Computed values

- Pd7Ga (Fm-3m), in the unit cell of Pd7Sn: DFT (r2SCAN) frequency of the lowest Γ-point optical mode (negative values denote imaginary frequencies) 40.41 cm^-1, e-ph coupling constant 0.426, electronic mean free path ℓ at 300 K 4.043 nm
- Mn3Ir13 (Amm2): PET-OMat-S (machine-learned potential) (remark: not the ground state) frequency of the lowest Γ-point optical mode (negative values denote imaginary frequencies) 87.58 cm^-1
- ZnAl2SnN4 (I-42m): DFT (PBEsol) frequency of the lowest Γ-point optical mode (negative values denote imaginary frequencies) 166.7 cm^-1, mean clamped-ion dielectric constant 5.906, isotropically averaged refractive index n(λ → ∞) 2.430, refractive index difference ne − no -0.004
- Ba2ScBiO6 (R-3): DFT (PBEsol) frequency of the lowest Γ-point optical mode (negative values denote imaginary frequencies) 15.41 cm^-1, mean clamped-ion dielectric constant 5.181, isotropically averaged refractive index n(λ → ∞) 2.276
- Mg2TiGeO6 (C2/m): MACE-MPA-0 (machine-learned potential) frequency of the lowest Γ-point optical mode (negative values denote imaginary frequencies) -104.6 cm^-1
- CdHg3Zn2S6 (P3m1): PET-MAD-S 1.6 (machine-learned potential) frequency of the lowest Γ-point optical mode (negative values denote imaginary frequencies) 18.86 cm^-1, average lattice thermal conductivity at 300 K 0.878 W/m·K, κ_lat ⊥ c at 300 K 1.062 W/m·K, lattice thermal conductivity parallel to c (300 K) 0.510 W/m·K, isotopically pure lattice thermal conductivity κ_pure at 300 K, averaged over x, y and z 0.888 W/m·K
- CaAuGa3 (I4mm): DFT (PBEsol) frequency of the lowest Γ-point optical mode (negative values denote imaginary frequencies) 66.80 cm^-1
- PtSe2 (Fd-3m): DFT (PBEsol) frequency of the lowest Γ-point optical mode (negative values denote imaginary frequencies) 67.08 cm^-1
- Na2CsNbO4 (I-42m): hybrid DFT (HSE06) frequency of the lowest Γ-point optical mode (negative values denote imaginary frequencies) 91.40 cm^-1
- Ag3Tl2BiO6 (C2/m), +1.6% biaxial strain in the (100) plane: PET-OMAD-S (machine-learned potential) frequency of the lowest Γ-point optical mode (negative values denote imaginary frequencies) 13.41 cm^-1
- Pb2CdS2Se (P3m1): PET-MAD-S 1.6 (machine-learned potential) frequency of the lowest Γ-point optical mode (negative values denote imaginary frequencies) 43.21 cm^-1
- Hf3ZrC2S2 (P3m1): DFT (PBEsol) frequency of the lowest Γ-point optical mode (negative values denote imaginary frequencies) 83.90 cm^-1, phonon-limited in-plane resistivity ρab at 300 K 10.72 μΩ·cm, phonon-limited resistivity along the c axis at 300 K 19.11 μΩ·cm, e-ph coupling constant 0.138, electronic mean free path ℓ at 300 K 24.17 nm
- Zr2Sn3S7Se3 (P3m1): rVV10 frequency of the lowest Γ-point optical mode (negative values denote imaginary frequencies) 15.22 cm^-1
- Fr2SbIBr4 (I4mm): DFT (PBEsol) frequency of the lowest Γ-point optical mode (negative values denote imaginary frequencies) 23.23 cm^-1, mean clamped-ion dielectric constant 3.674, isotropically averaged refractive index n(λ → ∞) 1.917, refractive index difference ne − no -0.124
- L12 NbRu3, -2.4% biaxial strain in (111), no Poisson relaxation: DFT (r2SCAN) frequency of the lowest Γ-point optical mode (negative values denote imaginary frequencies) 151.9 cm^-1
- Ta3MoN4 (P-6m2): DFT (PBEsol) frequency of the lowest Γ-point optical mode (negative values denote imaginary frequencies) 155.0 cm^-1, phonon-limited in-plane resistivity ρab at 300 K 27.04 μΩ·cm, phonon-limited resistivity along the c axis at 300 K 28.22 μΩ·cm, e-ph coupling constant 0.539, electronic mean free path ℓ at 300 K 6.011 nm
- CoZnSi (P21/m): DFT (r2SCAN) frequency of the lowest Γ-point optical mode (negative values denote imaginary frequencies) 114.0 cm^-1
- Hg4SSeTe2 (I-42m): DFT (r2SCAN) frequency of the lowest Γ-point optical mode (negative values denote imaginary frequencies) 12.68 cm^-1
- Ag2AlBS4 (I-4), +1.5% biaxial strain in the (001) plane: DFT (r2SCAN) frequency of the lowest Γ-point optical mode (negative values denote imaginary frequencies) 36.53 cm^-1, mean clamped-ion dielectric constant 6.039, isotropically averaged refractive index n(λ → ∞) 2.457, refractive index difference ne − no -0.118
- CsBr (P63/mmc): DFT-LDA frequency of the lowest Γ-point optical mode (negative values denote imaginary frequencies) 47.69 cm^-1
- WSi5C6 (P3m1): DFT (PBEsol) frequency of the lowest Γ-point optical mode (negative values denote imaginary frequencies) 73.39 cm^-1
- MgY2F8 (C2/m), under uniaxial strain of +3% in the [010] direction: DFT (r2SCAN) frequency of the lowest Γ-point optical mode (negative values denote imaginary frequencies) 115.8 cm^-1, mean clamped-ion dielectric constant 2.247, isotropically averaged refractive index n(λ → ∞) 1.499
- TaWS3Se (P3m1): r2SCAN+D3(BJ) frequency of the lowest Γ-point optical mode (negative values denote imaginary frequencies) 21.95 cm^-1
- Sc2HfCu (P4/mmm): BEEF-vdW frequency of the lowest Γ-point optical mode (negative values denote imaginary frequencies) 103.1 cm^-1
- HfPtAl (P6_3/mmc), in the unit cell of TiPtAl: hybrid DFT (HSE06) frequency of the lowest Γ-point optical mode (negative values denote imaginary frequencies) 96.87 cm^-1
- Ge2SnS2Se (P3m1): DFT-LDA frequency of the lowest Γ-point optical mode (negative values denote imaginary frequencies) 65.36 cm^-1
- WMo3Se8 (P-6m2), ε = +1.5% along [11-20], all other strain components zero: GFN1-xTB (tight binding) (remark: doubtful: it relaxed to a cell whose proportions differ from the given one's by over 8%) frequency of the lowest Γ-point optical mode (negative values denote imaginary frequencies) 10.95 cm^-1
- Mg4La2NdPd4 (Immm): MACE-MPA-0 (machine-learned potential) frequency of the lowest Γ-point optical mode (negative values denote imaginary frequencies) 51.56 cm^-1
- MgLi2SnTe4 (I-4): WC frequency of the lowest Γ-point optical mode (negative values denote imaginary frequencies) 36.48 cm^-1
- wolframite-type InTaO4, biaxially strained by -0.5% in the (001) plane: DFT (r2SCAN) frequency of the lowest Γ-point optical mode (negative values denote imaginary frequencies) 108.9 cm^-1
- In2Ga2N3As (Pmm2), on the lattice of In2Al2N3As: DFT (PBEsol) frequency of the lowest Γ-point optical mode (negative values denote imaginary frequencies) 53.63 cm^-1
- In3GaAl2P6 (P3m1): DFT (PBEsol) frequency of the lowest Γ-point optical mode (negative values denote imaginary frequencies) 37.97 cm^-1